In5P3S3 (Pmm2) | r2SCAN+rVV10 | elastic stiffness constant C11 94.4 GPa | elastic stiffness constant C12 14.5 GPa | elastic stiffness constant C13 31.4 GPa | elastic stiffness constant C22 85.5 GPa | elastic stiffness constant C23 30.6 GPa | elastic stiffness constant C33 55.7 GPa
BaYbPBr (R3m) | r2SCAN+rVV10 | abs. cross section per particle volume (small sphere in water, 400–700 nm) 7.7 μm²/μm³ | abs. cross section per particle volume (small sphere in water, 700–1350 nm) 4.9 μm²/μm³